Calculated properties

Task: estimate the r2SCAN meta-GGA result for Dy2W3O12 (C2/c).
Answer: root mean square displacement (RMSD) of Dy along the crystallographic a axis at 298 K 0.071 Å, u_rms(Dy) along b at 298 K 0.072 Å, u_rms of Dy along c at 298 K 0.070 Å, root mean square displacement (RMSD) of W along the crystallographic a axis at 298 K 0.072 Å, u_rms(W) along b at 298 K 0.079 Å and u_rms of W along c at 298 K 0.080 Å

Q: What does r²SCAN+U+rVV10 give for triclinic lithium vanadium chloride LiVCl4 (P-1, #2)?
A: The root mean square displacement (RMSD) of Cl along the crystallographic a axis at 298 K is 0.115 Å, the u_rms(Cl) along b at 298 K is 0.124 Å and the u_rms of Cl along c at 298 K is 0.133 Å.

Q: What does r2SCAN meta-GGA give for Li2Cu2TeO6 (C2/m)?
A: The root mean square displacement (RMSD) of Li along the crystallographic a axis at 298 K is 0.121 Å, the u_rms(Li) along b at 298 K is 0.167 Å, the u_rms of Li along c at 298 K is 0.112 Å, the root mean square displacement (RMSD) of Cu along the crystallographic a axis at 298 K is 0.089 Å, the u_rms(Cu) along b at 298 K is 0.061 Å and the u_rms of Cu along c at 298 K is 0.113 Å.

Q: What does r²SCAN+rVV10 give for Cs2RbAs2Cl9 (P-3m1)?
A: The u_rms of Cl along c at 298 K is 0.164 Å and the root-mean-square displacement of chlorine perpendicular to the c axis at 298 K is 0.171 Å.

Task: estimate the r2SCAN meta-GGA result for Cu2GaBSe4 (I-4).
Answer: u_rms of Se along c at 298 K 0.085 Å and root-mean-square displacement of selenium perpendicular to the c axis at 298 K 0.083 Å